First-principles data

Compound & Symmetry & System & Theory & Remark & Electron effective mass [m0] & lab value \\
\hline
BaFSbTe2 & P4/nmm & - & r2SCAN+rVV10 & - & 0.14 & - \\
MgSeTe2Zn2 & P3m1 & - & MS-PBEl & - & 0.13 & - \\
Br4Cs2InK & I4/mmm & - & r2SCAN-L & - & 0.61 & - \\
AlMoO4 & Cmmm & - & r2SCAN+U & - & 3.70 & - \\
Na2OP2Pt2S7 & Cm & - & WC & doubtful & 0.40 & - \\
Hf2S7SeZr2 & P3m1 & +2% strain along [0001], no Poisson relaxation & mTASK & - & 0.71 & - \\
Cl3Cs2FPb & Immm & - & r2SCAN+rVV10 & - & 0.39 & - \\
C6H12N2O7P2 & P-1 & - & r2SCAN+rVV10 & - & 14.00 & - \\
Na4P2PdS8 & P-1 & - & r2SCAN & - & 3.30 & - \\
BaNb2O6 & Pmma & under biaxial strain of +1.6% in the (010) plane & PBEsol & doubtful: the result may have an error that comes from the set-up or the analysis & 0.63 & - \\
F6GeRb2V & Fm-3m & - & r2SCAN+U & - & 0.88 & - \\
Ca4O20Si4Ti3Zr & P-1 & - & r2SCAN & - & 2.20 & - \\
C3H18N3Na3O9S3 & R-3 & - & r2SCAN+rVV10 & - & 20.00 & - \\
greenockite (CdS) & - & uniaxial strain ∥ [1-100]: +0.5% & r2SCAN & - & 0.16 & unstrained CdS (P63mc): electron mass = 0.2 m_e (0 K) \\
CuMgO2 & P21/m & - & r2SCAN & - & 2.50 & - \\
O4PV & P63mc & - & r2SCAN+U & - & 3.10 & - \\
F6PbSr2 & Immm & - & r2SCAN & - & 0.92 & - \\
LiO5PTe & P-1 & - & r2SCAN & - & 1.90 & - \\
Li2BeB2O5 & C2/c & - & r2SCAN & - & 0.67 & - \\
LiTlSrO3 & P21/m & - & r2SCAN & - & 0.37 & - \\
CrMgNiO9P2 & Pnma & - & r2SCAN+U & - & 15.00 & - \\
C8H10N6O5 & P21 & - & r2SCAN+rVV10 & - & 22.00 & - \\
AlIn4Sb5 & I-4 & - & HSE06 & - & 0.04 & - \\
Cr2O7Rb2 & P-1 & - & r2SCAN & - & 15.00 & - \\